Simulation summary

When LaPtAgAl₂ in P4/nmm, tetragonal is calculated with PBEsol + SOC, the Eliashberg coupling constant λ is 0.51, the relative contribution of the three lowest phonon branches to λ is 31 %, the superconducting transition temperature is 0.86 K, the anisotropic superconducting transition temperature is 0.86 K, the Tc (McMillan) is 1.0 K and the superconducting transition temperature from the Allen–Dynes formula is 1.0 K.

When KNpTe₂ in R-3m, rhombohedral is calculated with r²SCAN+rVV10, the effective mass of electrons is 0.43 m0.